Simulation summary

compound  symmetry  functional  E_f [eV/atom]
ScSn3  Cmcm  DFT-r2SCAN  -0.3